Calculated properties

SiO2 [C2221]; PBEsol; unit cell volume (Z = 8): 369.1 Å³
rhombohedral BiRbS2 [R-3m, rhombohedral]; r²SCAN+rVV10; unit cell volume (hexagonal axes): 340.2 Å³; number of formula units Z: 3; volume per atom: 28.35 Å³